Simulation summary

r2SCAN+rVV10 gives C13H12N4O2S2 (space group P-1) an atomic volume of 9.9 Å^3/atom.

DFT (r2SCAN) gives Fe3Co (space group P4/nmm) a plasma energy of 6.04 eV, a √⟨v_F²⟩ of 6.53 ×10⁵ m/s, a ρ·λ of 10.9 ×10⁻¹⁶ Ω m², a lowest free-carrier plasma energy of 6.03 eV, a ħω_p (max) of 6.06 eV and a figure of merit ρλ along the optimal transport axis of 9.97 ×10⁻¹⁶ Ω m².